compound	symmetry	case	method	remark	result
GaIn₃N₂Sb₂	C2/m	-	DFT (LDA)	doubtful: it includes the strain energy of another functional's geometry	formation energy 0.31 eV per atom
Hf2TiNi2Rh2As4	Pm	at 300 K	DFT (r2SCAN)	metallic, and in good metals electrons carry most of the heat; the lattice part leaves out scattering by electrons, so may be too high	κL along a 3.3 W/m·K; lattice thermal conductivity κl in the b direction 4.4 W/m·K; κph ∥ c 4.1 W/m·K
CoIrPt	I4mm	-	DFT (r2SCAN)	-	worst-axis resistivity scaling figure of merit ρ0 × λ 16.2 ×10⁻¹⁶ Ω m²
B₂₀Hg₄Sc₁₁	P6̄m2	-	DFT (r2SCAN)	-	V/N 11.8 A^3/atom
CdZn5S2Se4	P1	Fe substituting for Zn (site 5 of 5), 1 in 10	MS-PBEl	-	total spin moment per cell 4 μB; largest single-site spin moment (m_max) 3.442 μB
Ni2Rh6Pt	C2/m	-	DFT (r2SCAN)	-	nickel electric field gradient (Vzz) 1.00 ×10²¹ V/m²; size of the Ni NMR quadrupolar coupling CQ 3.91 MHz; frequency of the uppermost Ni NQR line 1.97 MHz
NiPd2Fe	P4/mmm	-	PBEsol+DMFT	-	largest persistent d-electron local moment in the paramagnet 2.886 μB; largest instantaneous d-shell moment m_inst 3.013 μB
C14H30CoN2O16	P-1	-	r2SCAN+U+rVV10	-	average electron effective mass 13.00 m0
film of I4mm BaSrTi₂O₆ (110) [perovskite (100)] on F4̄3m CdS (110)	-	-	r2SCAN+rVV10 with HSE06 band edges	-	barrier height for holes going from the film to the substrate -1.45 eV; barrier height for electrons going from the substrate to the film -0.257 eV
Cl₅FrSn₂	I4/mcm	-	hybrid DFT (HSE06)	-	theoretical band gap 3.86 eV
Ni₉RhTi₂	P4/mmm	-	DFT (r2SCAN)	-	plasma energy 2.79 eV; rms electron group velocity at EF 2.17 ×10⁵ m/s; ρλ 18.2 ×10⁻¹⁶ Ω m²; minimum plasma frequency 0.98 eV; largest principal value of ωp 3.35 eV; ρλ product along the best axis 12.9 ×10⁻¹⁶ Ω m²
scandium niobate	Pnc2	magnesium incorporated on the scandium sublattice (Mg_{Sc}), in the growth that favours it most	r2SCAN with HSE06 band edges	-	charge-state 0 formation energy (EF at the VB maximum) 1.77 eV; charge-state -1 formation energy (EF at the VB maximum) 2.77 eV
F₁₂GeS₂	Pnnm	-	r2SCAN+rVV10	-	germanium electric field gradient (Vzz) 1.44 ×10²¹ V/m²; (Vxx − Vyy)/Vzz at the Ge site 0.08; size of the Ge NMR quadrupolar coupling CQ 6.82 MHz; frequency of the uppermost Ge NQR line 1.14 MHz; sulfur electric field gradient (Vzz) -21.9 ×10²¹ V/m²; (Vxx − Vyy)/Vzz at the S site 0.00
AlCTaZr	P6₃mc	-	DFT-PBEsol	-	bulk modulus B0 168 GPa
CIrLa	P4₂/mmc	-	DFT (r2SCAN)	-	lanthanum electric field gradient (Vzz) -7.58 ×10²¹ V/m²; (Vxx − Vyy)/Vzz at the La site 0.00; size of the La NMR quadrupolar coupling CQ 37.8 MHz; frequency of the uppermost La NQR line 8.09 MHz; carbon electric field gradient (Vzz) -4.46 ×10²¹ V/m²; (Vxx − Vyy)/Vzz at the C site 0.01
Ba₂F₄O₃W	Cc	oxygen vacancy (V_{O}), site 4a at 0.06 0.41 0.18, in the growth that favours it most	r2SCAN with HSE06 band edges	further charges may be stable	E_form (EF at midgap) -0.71 eV
Fm-3m LiI(100) on Fd-3m Si(100), fit 3	-	-	r2SCAN+rVV10	-	minimum atom–atom distance between film and substrate 2.58 Å; interface dipole -1.44 eV
O₅Rb₅U	C2/m	-	hybrid DFT (HSE06)	-	theoretical band gap 0.00 eV
SrNbO3	Pnma	(001) surface, ending in 2 O over O	DFT (r2SCAN)	-	WF 2.78 eV
As₂BaTh	R3̄m	-	r2SCAN+rVV10	-	size of the Th NMR quadrupolar coupling CQ 530 MHz; frequency of the uppermost Th NQR line 159 MHz; arsenic electric field gradient (Vzz) 1.01 ×10²¹ V/m²; (Vxx − Vyy)/Vzz at the As site 0.00; size of the As NMR quadrupolar coupling CQ 7.57 MHz; frequency of the uppermost As NQR line 3.79 MHz
CoGaY₃	C2/m	-	DFT (r2SCAN)	-	size of the Ga NMR quadrupolar coupling CQ 12.5 MHz; frequency of the uppermost Ga NQR line 6.35 MHz
B₄MoTa₂Ti₃	Amm2	-	DFT (r2SCAN)	-	ε2^inter(3 eV) 16; ε2^inter(5 eV) 12
MgNY₃	Pmmm	-	DFT (r2SCAN)	-	size of the N NMR quadrupolar coupling CQ 0.653 MHz; frequency of the uppermost N NQR line 0.531 MHz
AuBiC₂Hf₄	P6̄m2	-	DFT (r2SCAN)	-	shear modulus 61.4 GPa; modulus of elasticity 162 GPa; Poisson's ratio σ 0.32; theoretical density 13.8 g/cm3; inverse volume compressibility 152 GPa; A^U 0.44